Simulation summary

formula	symmetry	theory	result
KH3F4	R-3c	DFT-r2SCAN	volume of the unit cell (hexagonal axes, Z = 6) 551.5 Å³; volume per atom 11.49 Å³
VTi2NaN4	R-3m	DFT-PBEsol	volume of the unit cell (hexagonal axes) 236.9 Å³; number of atoms in the cell 24
xenotime-type lutetium orthophosphate	-	LAK	volume of the unit cell 278.6 Å³; number of atoms in the cell 24
MnNbN	I4_1md	DFT-PBE	volume of the unit cell (12 atoms) 140.2 Å³
AgY6Ca	P-6m2	PET-OMAD-S (machine-learned potential)	volume of the unit cell 233.9 Å³; number of formula units Z 1
AuPt	R-3m	DFT (LDA)	volume of the unit cell (hexagonal axes, 6 atoms) 94.39 Å³; volume per atom 15.73 Å³
Ag7Co	Fmmm	EAM (force field)	volume of the unit cell (Z = 4) 523.8 Å³
zinc-blende InSb	F-43m	TPSS	volume of the unit cell 287.8 Å³; number of formula units Z 4
Al2ZnHf3	P4/mmm	PET-MAD-S 1.6 (machine-learned potential)	volume of the unit cell (Z = 1) 108.8 Å³
In3Ga3P5Bi	Cm	DFT-r2SCAN	volume of the unit cell 592.3 Å³; number of atoms in the cell 24; volume per atom 24.68 Å³
SnPtSm	Pnma	DFT-r2SCAN	volume of the unit cell 271.6 Å³; number of atoms in the cell 12; volume per atom 22.63 Å³
AgCd3Nb6	Amm2	PET-MAD-S 1.6 (machine-learned potential)	volume of the unit cell (Z = 2) 374.8 Å³